Computed values

When the Ni₂PdPt (112̄0) surface in R3̄m, no. 166 (thickness t = 6.7 Å) is calculated with PBEsol+DMFT, the largest long-lived d-shell local moment in the paramagnetic state is 0.829 μB and the max. d-shell μ_inst is 1.054 μB.

When a neutral Al monovacancy (site 2 of 2) in Al₂FeBiO₆ in R3, no. 146 (40-atom supercell) is calculated with PBEsol+DMFT (remark: not the ground state), the largest long-lived d-shell local moment in the paramagnetic state is 4.706 μB and the max. d-shell μ_inst is 4.733 μB.

We ran PBEsol+DMFT on Ni₃V₂ in Cmcm, no. 63 and found that its largest long-lived d-shell local moment in the paramagnetic state is 0.604 μB, its max. d-shell μ_inst is 1.994 μB and its ratio of the quasiparticle effective mass to the band mass is 1.645.

We ran PBEsol+DMFT on Co incorporated on the In sublattice (3-fold site) in In₃Se₄ in R3̄m, no. 166 (1 out of 12) and found that its largest long-lived d-shell local moment in the paramagnetic state is 1.948 μB and its max. d-shell μ_inst is 2.067 μB.

We ran PBEsol+DMFT on Co₆BGa₂ in P6̄2m, no. 189 and found that its largest long-lived d-shell local moment in the paramagnetic state is 0.627 μB, its max. d-shell μ_inst is 1.516 μB and its ratio of the quasiparticle effective mass to the band mass is 1.976.

We ran PBEsol+DMFT on Ti4AsSiN2 in P-6m2 and found that its largest long-lived d-shell local moment in the paramagnetic state is 0.100 μB, its max. d-shell μ_inst is 1.556 μB and its ratio of the quasiparticle effective mass to the band mass is 1.167.

When Ti₅C₃P₂ in R3̄m, no. 166 is calculated with PBEsol+DMFT, the largest long-lived d-shell local moment in the paramagnetic state is 0.099 μB, the max. d-shell μ_inst is 1.544 μB and the ratio of the quasiparticle effective mass to the band mass is 1.091.

We ran PBEsol+DMFT on Al₅CoIr₄ in P4/mmm, no. 123 (+2.4% (001) biaxial strain, out-of-plane dimension fixed) and found that its largest long-lived d-shell local moment in the paramagnetic state is 0.319 μB, its max. d-shell μ_inst is 1.373 μB and its ratio of the quasiparticle effective mass to the band mass is 1.424.